Task: estimate the r²SCAN result for Gd$_{2}$BeSi$_{2}$ in P4/mbm.
Answer: net magnetic moment 0.00 μB per formula unit

Task: estimate the r²SCAN result for Ac2Au2In in P4/mbm.
Answer: net magnetic moment 0.00 μB per formula unit

Task: estimate the r2SCAN+rVV10 result for Ni3TiTe5 in P-1.
Answer: net magnetic moment 0.00 μB per formula unit

Q: What does r²SCAN give for Pt$_{2}$Pd$_{2}$Co$_{5}$ in C2/m (remark: another spin order may be lower)?
A: The net magnetic moment is 11.46 μB per formula unit.